At the DFT (r2SCAN) level, LaTiNi2Ge2 (No. 164) shows a calculated E_gap of 0.00 eV.

At the hybrid DFT (HSE06) level, Li2MgCl4 (No. 91) shows a calculated E_gap of 7.24 eV.

According to hybrid DFT (HSE06), CsMgAlF6 (Imma) has a calculated E_gap of 9.34 eV.

According to hybrid DFT (HSE06), C20H16F8I4O4 (No. 2) has a calculated E_gap of 4.72 eV.

According to vdW-DF-cx, ordered CsGa0.5In0.5I3 (No. 123) has a calculated E_gap of 0.00 eV.

According to hybrid DFT (HSE06), BaEu(OH)2Cl2 (No. 156) has a calculated E_gap of 2.53 eV.

According to r²SCAN+SOC, WMo4 (C2/m) has a calculated E_gap of 0.00 eV.

At the r²SCAN+rVV10 level, CaY3ZnInSe8 (No. 26) shows a calculated E_gap of 2.13 eV.

At the r²SCAN+rVV10 level, RbEu2I5 (No. 14) shows a calculated E_gap of 1.43 eV.

According to DFT (LDA), SnTiGe2Te2 (P4mm) has a calculated E_gap of 0.00 eV.

According to DFT (r2SCAN), RhIr4 (R-3m) has a calculated E_gap of 0.00 eV.

At the hybrid DFT (HSE06) level, ZrNbN2 (No. 57) shows a calculated E_gap of 0.00 eV.